We ran r²SCAN on monoclinic In1 Ir2 O6 (No. 11) and found that its mean Bader atomic volume of indium is 11.6 Å³, its mean Bader atomic volume of iridium is 11.4 Å³ and its mean Bader atomic volume of oxygen is 11.5 Å³.
When rhombohedral Br4 Ga1 K1 (No. 161) is calculated with r2SCAN+rVV10, the first-order pressure coefficient of the electronic gap is -66.6 meV/GPa, the calculated band gap volume deformation potential is 0.74 eV, the calculated hydrostatic deformation potential of the lowest direct gap (dE/d ln V) is 0.74 eV and the hydrostatic bulk modulus is 11.1 GPa.
When monoclinic Ca1 O8 Ta4 (No. 8) is calculated with r²SCAN, the C44 is 117 GPa, the C55 is 128 GPa, the C66 is 119 GPa, the C15 is -34.0 GPa, the C25 is -5.0 GPa and the C35 is -30.2 GPa.
We ran r²SCAN on La2InSbTe6 (Cm) (remark: doubtful: it includes the strain energy of another functional's geometry) and found that its ΔH_f is -1.0 eV per atom.
When NaTl2AlF6 (Fm-3m) is calculated with r²SCAN, the hole effective mass (harmonic mean over directions) is 1.125 mₑ.
We ran r²SCAN on tetragonal In6 Mg1 Sc1 (No. 123) and found that its abs(C_Q) for Mg is 1.83 MHz and its highest-frequency Mg NQR line is 0.548 MHz.
When hexagonal Al3 Mg3 Rh1 Si2 (No. 189) is calculated with r²SCAN, the L* (CIELAB colour) is 78, the CIELAB a* is 2, the CIE 1976 b* coordinate is 3 and the C* is 4.
When orthorhombic Hf1 Ni2 Sc3 (No. 26) is calculated with r²SCAN, the Fermi-level DOS including spin-orbit effects is 0.89 per eV per atom and the spin-orbit-corrected cohesive energy E_coh is 4.86 eV per atom.
When Cs3PaPu3Se8 (R-3m) is calculated with r2SCAN+rVV10, the magnetization is 0.35 T.
When Y2NiRuGa4 (Amm2) is calculated with r²SCAN, the ε_2^inter(3 eV) is 14 and the ε_2^inter(5 eV) is 9.2.
When Ni(001) on TiO2(101) (rutile structure) is calculated with r2SCAN+rVV10 (remark: this method failed a lab check: a work of adhesion's change between two substrates), the work of separation is 1.81 J m⁻², the W_ad (capped at 2γ_metal) is 1.81 J m⁻² and the equilibrium wetting angle θ_eq is 112 deg. Measurements on Ni on TiO2 find a work of adhesion of 1.76 J/m² (liquid metal, sessile drop).
When Zn(0001) on SiO2(0001) (quartz structure) is calculated with r2SCAN+rVV10 (remark: this method failed a lab check: a work of adhesion's change between two substrates), the work of separation is 0.260 J m⁻², the W_ad (capped at 2γ_metal) is 0.258 J m⁻² and the equilibrium wetting angle θ_eq is 124 deg.